At the DFT (r2SCAN) level, CeBe13 (Fm-3c) shows a reflectance (450 nm) of 50 %, a reflectance (550 nm) of 46 %, a reflectance (633 nm) of 48 % and a reflectance (650 nm) of 48 %.
At the DFT (r2SCAN) level, CaLaPtCu (F-43m) shows a reflectance (450 nm) of 40 %, a reflectance (550 nm) of 53 %, a reflectance (633 nm) of 43 % and a reflectance (650 nm) of 42 %.
At the DFT (r2SCAN) level, Mo6Cr7 (R-3m) shows a reflectance (450 nm) of 62 %, a reflectance (550 nm) of 60 %, a reflectance (633 nm) of 62 % and a reflectance (650 nm) of 63 %.
According to DFT (r2SCAN), ScNi2Ge2Si (I4/mmm) has a reflectance (450 nm) of 49 %, a reflectance (550 nm) of 52 %, a reflectance (633 nm) of 50 % and a reflectance (650 nm) of 50 %.
According to DFT (r2SCAN), Mg2Pt8As (P4/mmm) has a reflectance (450 nm) of 64 %, a reflectance (550 nm) of 65 %, a reflectance (633 nm) of 68 % and a reflectance (650 nm) of 69 %.
According to r²SCAN+rVV10, La5P4O (I4) has a reflectance (450 nm) of 28 %, a reflectance (550 nm) of 29 %, a reflectance (633 nm) of 31 % and a reflectance (650 nm) of 31 %.
At the DFT (r2SCAN) level, Y6PtSe2S3 (C2/m) shows a reflectance (450 nm) of 18 %, a reflectance (550 nm) of 42 %, a reflectance (633 nm) of 55 % and a reflectance (650 nm) of 56 %.
According to DFT (r2SCAN), TiIrPtGa (I-4m2) has a reflectance (450 nm) of 56 %, a reflectance (550 nm) of 53 %, a reflectance (633 nm) of 51 % and a reflectance (650 nm) of 50 %.